First-principles data

At the r²SCAN+U level, Ga1 O4 V2 [I4_1/amd, tetragonal] shows a largest altermagnetic splitting of 0.33 eV and a mean altermagnetic splitting of 0.060 eV. According to r²SCAN+U, Ge1 O12 Tc3 Ti2 [I4_1md, tetragonal] has a largest altermagnetic splitting of 0.50 eV, a mean altermagnetic splitting of 0.127 eV and a lead of the best altermagnetic order over the best other of 19.3 meV per magnetic atom.